Ba$_{3}$Mo$_{2}$O$_{8}$ (C2) was studied in r2SCAN+U, where its bulk elastic modulus equals 58 GPa. Within r²SCAN, Ba$_{2}$OsH$_{6}$ (Fm-3m) is found to have a bulk elastic modulus of 46 GPa. Within r2SCAN+U, ScAlV$_{2}$O$_{6}$ (P1) is found to have a bulk elastic modulus of 219 GPa. Within r²SCAN, Sc2MoB6 (P6/mmm) is found to have a bulk elastic modulus of 234 GPa.